First-principles data

compound, symmetry, functional, result, lab value
indium orthoborate (InBO3), R32, optB86b-vdW, density 5.30 g/cm³; energy above competing phases 84 meV/atom, -
GeB4O8, C2/c, r²SCAN+rVV10, bulk modulus 44 GPa, -
lithium fluoride (LiF), Fm-3m, HSE06@PBE, calculated smallest direct gap 11.44 eV, band gap 14.2 eV
Cd3O2S, Cmc21, r2SCAN meta-GGA, electron effective mass 0.13 electron masses, -